monoclinic Ca2MgCl6 [C2/m], temperature: 300 by r2SCAN+U+rVV10 -> lattice thermal conductivity along the c axis at 300 K (BTE, r2SCAN+U) 1.79 W m-1 K-1